Calculated properties

1. CaAuGa2 (Cmcm): DFT-r2SCAN V$_{zz}$ at the Ca nucleus 1.75 ×10²¹ V/m², η of the EFG at Ca 0.53, Ca quadrupolar coupling constant C$_Q$ (absolute value) 1.73 MHz, highest zero-field quadrupole resonance frequency of the Ca nuclei 0.360 MHz, V$_{zz}$ at the Ga nucleus -2.91 ×10²¹ V/m², η of the EFG at Ga 0.83
2. Zr$_2$InS (R3m): DFT-r2SCAN V$_{zz}$ at the In nucleus -21.5 ×10²¹ V/m², η of the EFG at In 0.00, In quadrupolar coupling constant C$_Q$ (absolute value) 402 MHz, highest zero-field quadrupole resonance frequency of the In nuclei 66.9 MHz, V$_{zz}$ at the S nucleus 0.05 ×10²¹ V/m², η of the EFG at S 0.00
3. HfTi3Nb2 (C2/m): DFT-r2SCAN V$_{zz}$ at the Hf nucleus -8.26 ×10²¹ V/m², η of the EFG at Hf 0.87, Hf quadrupolar coupling constant C$_Q$ (absolute value) 673 MHz, highest zero-field quadrupole resonance frequency of the Hf nuclei 132 MHz
4. Lu4Rh7Ge6 (Im-3m): DFT-r2SCAN V$_{zz}$ at the Lu nucleus 30.1 ×10²¹ V/m², η of the EFG at Lu 0.00, Lu quadrupolar coupling constant C$_Q$ (absolute value) 2544 MHz, highest zero-field quadrupole resonance frequency of the Lu nuclei 545 MHz, V$_{zz}$ at the Ge nucleus 2.16 ×10²¹ V/m², η of the EFG at Ge 0.00
5. TiRh$_4$ (I4/m): DFT-r2SCAN V$_{zz}$ at the Ti nucleus 0.70 ×10²¹ V/m², η of the EFG at Ti 0.00, Ti quadrupolar coupling constant C$_Q$ (absolute value) 4.20 MHz, highest zero-field quadrupole resonance frequency of the Ti nuclei 0.900 MHz, V$_{zz}$ at the Rh nucleus 2.54 ×10²¹ V/m², η of the EFG at Rh 0.45
6. Fe$_6$NiP$_4$ (P$\bar{6}$m2): DFT-r2SCAN V$_{zz}$ at the Ni nucleus 3.91 ×10²¹ V/m², η of the EFG at Ni 0.13, Ni quadrupolar coupling constant C$_Q$ (absolute value) 15.3 MHz, highest zero-field quadrupole resonance frequency of the Ni nuclei 7.69 MHz
7. Sc$_4$ZnC$_2$Bi (P$\bar{6}$m2): DFT-r2SCAN V$_{zz}$ at the Zn nucleus -3.52 ×10²¹ V/m², η of the EFG at Zn 0.00, Zn quadrupolar coupling constant C$_Q$ (absolute value) 10.4 MHz, highest zero-field quadrupole resonance frequency of the Zn nuclei 3.11 MHz, V$_{zz}$ at the C nucleus 0.56 ×10²¹ V/m², η of the EFG at C 0.00
8. La6Ir2AsSe3 (C2/m): r2SCAN+rVV10 V$_{zz}$ at the As nucleus 1.93 ×10²¹ V/m², η of the EFG at As 0.32, As quadrupolar coupling constant C$_Q$ (absolute value) 14.5 MHz, highest zero-field quadrupole resonance frequency of the As nuclei 7.38 MHz
9. C3H5NS2 (P-1): r2SCAN+rVV10 V$_{zz}$ at the N nucleus -6.80 ×10²¹ V/m², η of the EFG at N 0.40, N quadrupolar coupling constant C$_Q$ (absolute value) 3.36 MHz, highest zero-field quadrupole resonance frequency of the N nuclei 2.86 MHz
10. C$_{17}$H$_{14}$FeO$_3$ (P$\bar{1}$): r2SCAN+rVV10 V$_{zz}$ at the Fe nucleus -8.00 ×10²¹ V/m², η of the EFG at Fe 0.38
11. Sc$_2$AgAl$_9$ (P4/mmm): DFT-r2SCAN V$_{zz}$ at the Sc nucleus -0.22 ×10²¹ V/m², η of the EFG at Sc 0.00, Sc quadrupolar coupling constant C$_Q$ (absolute value) 1.19 MHz, highest zero-field quadrupole resonance frequency of the Sc nuclei 0.254 MHz, V$_{zz}$ at the Ag nucleus 2.73 ×10²¹ V/m², η of the EFG at Ag 0.00
12. Sc$_8$CoZn$_2$ (C2/m): DFT-r2SCAN V$_{zz}$ at the Co nucleus -2.73 ×10²¹ V/m², η of the EFG at Co 0.27, Co quadrupolar coupling constant C$_Q$ (absolute value) 27.7 MHz, highest zero-field quadrupole resonance frequency of the Co nuclei 5.89 MHz, V$_{zz}$ at the Zn nucleus -4.29 ×10²¹ V/m², η of the EFG at Zn 0.45
13. NiPd$_2$Cu$_3$ (P4/mmm): DFT-r2SCAN V$_{zz}$ at the Ni nucleus -7.95 ×10²¹ V/m², η of the EFG at Ni 0.00, Ni quadrupolar coupling constant C$_Q$ (absolute value) 31.1 MHz, highest zero-field quadrupole resonance frequency of the Ni nuclei 15.6 MHz, V$_{zz}$ at the Pd nucleus 0.85 ×10²¹ V/m², η of the EFG at Pd 0.00
14. PbGdCuSe$_3$ (Cmcm): r2SCAN+rVV10 V$_{zz}$ at the Cu nucleus 1.08 ×10²¹ V/m², η of the EFG at Cu 0.65, Cu quadrupolar coupling constant C$_Q$ (absolute value) 5.73 MHz, highest zero-field quadrupole resonance frequency of the Cu nuclei 3.06 MHz
15. C$_4$H$_{14}$Li$_2$O$_{12}$P$_4$ (C2/c): r2SCAN+rVV10 V$_{zz}$ at the Li nucleus 0.11 ×10²¹ V/m², η of the EFG at Li 0.15, Li quadrupolar coupling constant C$_Q$ (absolute value) 0.107 MHz, highest zero-field quadrupole resonance frequency of the Li nuclei 0.054 MHz, V$_{zz}$ at the C nucleus 0.99 ×10²¹ V/m², η of the EFG at C 0.47
16. Sr$_5$Ge$_2$Sb (I4/mcm): DFT-r2SCAN V$_{zz}$ at the Ge nucleus 14.2 ×10²¹ V/m², η of the EFG at Ge 0.15, Ge quadrupolar coupling constant C$_Q$ (absolute value) 67.5 MHz, highest zero-field quadrupole resonance frequency of the Ge nuclei 11.2 MHz, V$_{zz}$ at the Sb nucleus 4.76 ×10²¹ V/m², η of the EFG at Sb 0.00